{"formula": "GaYI", "sg": "P3̄m1", "xc": "r2SCAN+rVV10", "σ_abs/V for a small spherical nanoparticle in water at λ = 400–700 nm [μm²/μm³]": 16, "σ_abs/V for a small spherical nanoparticle in water at λ = 700–1350 nm [μm²/μm³]": 3.1}
{"formula": "SnPu₃H", "sg": "Pm3̄m", "xc": "DFT-r2SCAN", "σ_abs/V for a small spherical nanoparticle in water at λ = 400–700 nm [μm²/μm³]": 15, "σ_abs/V for a small spherical nanoparticle in water at λ = 700–1350 nm [μm²/μm³]": 4.0}
{"formula": "CaLa4Ag5", "sg": "P4/mmm", "xc": "DFT-r2SCAN", "σ_abs/V for a small spherical nanoparticle in water at λ = 400–700 nm [μm²/μm³]": 29, "σ_abs/V for a small spherical nanoparticle in water at λ = 700–1350 nm [μm²/μm³]": 7.6}
{"formula": "Ru₅Zr₄Y", "sg": "P4/mmm", "xc": "DFT-r2SCAN", "σ_abs/V for a small spherical nanoparticle in water at λ = 400–700 nm [μm²/μm³]": 11, "σ_abs/V for a small spherical nanoparticle in water at λ = 700–1350 nm [μm²/μm³]": 4.4}
{"formula": "MgAgIn2", "sg": "R-3m", "xc": "DFT-r2SCAN", "σ_abs/V for a small spherical nanoparticle in water at λ = 400–700 nm [μm²/μm³]": 7.3, "σ_abs/V for a small spherical nanoparticle in water at λ = 700–1350 nm [μm²/μm³]": 2.0}
{"formula": "Au₂Co₂Zr₇", "sg": "Imm2", "xc": "DFT-r2SCAN", "σ_abs/V for a small spherical nanoparticle in water at λ = 400–700 nm [μm²/μm³]": 15, "σ_abs/V for a small spherical nanoparticle in water at λ = 700–1350 nm [μm²/μm³]": 4.5}
{"formula": "Cu₂Pd₆Si", "sg": "P4₂/mnm", "xc": "DFT-r2SCAN", "σ_abs/V for a small spherical nanoparticle in water at λ = 400–700 nm [μm²/μm³]": 19, "σ_abs/V for a small spherical nanoparticle in water at λ = 700–1350 nm [μm²/μm³]": 4.5}
{"formula": "Ga₃Co₂Hf", "sg": "P6/mmm", "xc": "DFT-r2SCAN", "σ_abs/V for a small spherical nanoparticle in water at λ = 400–700 nm [μm²/μm³]": 14, "σ_abs/V for a small spherical nanoparticle in water at λ = 700–1350 nm [μm²/μm³]": 5.0}
{"formula": "BiMg₄SbN", "sg": "Cmcm", "xc": "DFT-r2SCAN", "σ_abs/V for a small spherical nanoparticle in water at λ = 400–700 nm [μm²/μm³]": 7.4, "σ_abs/V for a small spherical nanoparticle in water at λ = 700–1350 nm [μm²/μm³]": 15}
{"formula": "Pd₄As", "sg": "P4̄2₁c", "xc": "DFT-r2SCAN", "σ_abs/V for a small spherical nanoparticle in water at λ = 400–700 nm [μm²/μm³]": 20, "σ_abs/V for a small spherical nanoparticle in water at λ = 700–1350 nm [μm²/μm³]": 4.5}
{"formula": "NiRhIr", "sg": "I4mm", "xc": "DFT-r2SCAN", "σ_abs/V for a small spherical nanoparticle in water at λ = 400–700 nm [μm²/μm³]": 7.8, "σ_abs/V for a small spherical nanoparticle in water at λ = 700–1350 nm [μm²/μm³]": 1.7}
{"formula": "Ir₂RhTi₄", "sg": "R3̄m", "xc": "DFT-r2SCAN", "σ_abs/V for a small spherical nanoparticle in water at λ = 400–700 nm [μm²/μm³]": 9.8, "σ_abs/V for a small spherical nanoparticle in water at λ = 700–1350 nm [μm²/μm³]": 4.4}
{"formula": "Ga₂Sc", "sg": "I4₁/amd", "xc": "DFT-r2SCAN", "σ_abs/V for a small spherical nanoparticle in water at λ = 400–700 nm [μm²/μm³]": 12, "σ_abs/V for a small spherical nanoparticle in water at λ = 700–1350 nm [μm²/μm³]": 4.6}
{"formula": "Ga₁₂PtSc₄", "sg": "Im3̄m", "xc": "DFT-r2SCAN", "σ_abs/V for a small spherical nanoparticle in water at λ = 400–700 nm [μm²/μm³]": 13, "σ_abs/V for a small spherical nanoparticle in water at λ = 700–1350 nm [μm²/μm³]": 3.6}
{"formula": "BaGaAl3", "sg": "I4mm", "xc": "DFT-r2SCAN", "σ_abs/V for a small spherical nanoparticle in water at λ = 400–700 nm [μm²/μm³]": 10, "σ_abs/V for a small spherical nanoparticle in water at λ = 700–1350 nm [μm²/μm³]": 4.7}
{"formula": "Rh₄SrB", "sg": "P6/mmm", "xc": "DFT-r2SCAN", "σ_abs/V for a small spherical nanoparticle in water at λ = 400–700 nm [μm²/μm³]": 15, "σ_abs/V for a small spherical nanoparticle in water at λ = 700–1350 nm [μm²/μm³]": 4.5}